DFT results

PET-OMAD-S (machine-learned potential) run on D022 TaPd3 finished: conventional cell volume (Z = 2) = 119.3 Å³
GGA-PBE run on sodium aurate (NaAuO2) (C2/m) finished: unit cell volume (Z = 2) = 113.5 Å³